Computed values

KAgClF in P63mc
functional: DFT-HSE06
calculated E_g (direct): 3.55 eV
calculated band gap including spin-orbit coupling: 3.45 eV
calculated lowest direct bandgap including spin-orbit interaction: 3.45 eV

Sr₂Co₃RuGe₄ in No. 115
functional: DFT-r2SCAN
net magnetic moment μ: 0.00 Bohr magnetons per atom

MgNb4VO12 in P1
functional: r²SCAN+U shifted to the HSE06 gap
refractive index extrapolated to infinite wavelength: 2.45
ε_∞: 6.00
n(589 nm): 2.36
double refraction at long wavelengths: 0.219
birefringence at a wavelength of 589 nm: 0.580
photon energy hν at the 1 per micron onset of direct absorption: 1.53 eV

KFeBr₃ in No. 62, calculated at 300 K
functional: r²SCAN+U+rVV10
intragrain lattice thermal conductivity along a for a grain size of 100 nm: 0.60 W/mK
lattice thermal conductivity κ_L of an individual 100 nm crystallite along the b axis: 1.4 W/mK
single-grain lattice thermal conductivity κ_l (c axis, 100 nm grain): 0.53 W/mK

Sr2GaSn2 in C2/m
functional: DFT-r2SCAN
remark: metallic, and in good metals electrons carry most of the heat
bulk-to-shear modulus ratio: 1.78
longitudinal sound velocity: 3.55 km/s
transverse acoustic velocity: 2.01 km/s
mean sound velocity v_m: 2.23 km/s
T_D: 213 K
minimum phonon thermal conductivity: 0.43 W/mK

Sr₄NiPtCu₂P₄ in No. 44, biaxial ε_∥ = +2%, (001) plane
functional: DFT-r2SCAN
lowest ω_opt(Γ) (< 0 if imaginary): 71.88 cm-1

CsNi(CN)2Cl in I4/mmm
functional: DFT-r2SCAN
maximum phonon frequency: 2229 cm-1
average phonon frequency: 428 cm-1
first-moment Debye temperature: 821 K
largest phonon band gap: 1608 cm-1
E_ZPE: 79.6 meV per atom
gravimetric heat capacity at constant volume (298 K): 0.488 J g⁻¹ K⁻¹

K₂NaNpCl₆ in No. 14
functional: r²SCAN+rVV10
on-site magnetic moment m_Np: 3.68 μ_B

Zr₃Cr₂Ga₆ in No. 59
functional: DFT-r2SCAN
shear modulus of elasticity: 72.8 GPa
elastic modulus (E): 178 GPa
negative ratio of transverse to axial strain: 0.22
calculated density: 7.02 g/cm3
bulk modulus under hydrostatic loading: 107 GPa
universal anisotropy: 0.07

ScAgIn₂ in No. 123
functional: DFT-r2SCAN
remark: metallic, and in good metals electrons carry most of the heat
bulk-to-shear modulus ratio: 2.04
longitudinal sound velocity: 4.10 km/s
transverse acoustic velocity: 2.23 km/s
mean sound velocity v_m: 2.49 km/s
T_D: 269 K
minimum phonon thermal conductivity: 0.63 W/mK

CoAl₂ in No. 225
functional: HISS
bulk elastic modulus: 134 GPa

C18H8N5S2 in P21/m
functional: r²SCAN+rVV10
V_zz at the S nucleus: 18.9 ×10²¹ V/m²
sulfur electric field gradient (EFG) asymmetry parameter: 0.21
abs(C_Q) for S: 31.7 MHz
highest S NQR frequency: 16.0 MHz

Na2C2O4N8·3H2O in C2
functional: DFT-r2SCAN
Na-projected mean phonon frequency: 181 cm-1
C-projected mean phonon frequency: 905 cm-1
O-projected mean phonon frequency: 421 cm-1
N-projected mean phonon frequency: 741 cm-1
H-projected mean phonon frequency: 1696 cm-1

C₁₃H₁₆FNO in No. 4
functional: r²SCAN+rVV10
m*_h,b: 21 m₀
hole mass 3° off the c-axis: 21 m₀
hole effective mass at 3° from the normal to the bc plane: 38 m₀

silver aluminum disulfide in No. 156, biaxial ε_∥ = +1.5%, (0001) plane
functional: DFT-r2SCAN
E_strain: 4.052 meV per atom
half-trace of the in-plane stress tensor (compression negative): 2.300 GPa

AgTiF₅ in No. 71
functional: DFT-r2SCAN
average net Bader charge per Ag atom: 0.88 e
average net Bader charge per Ti atom: 2.54 e
average net Bader charge per F atom: -0.68 e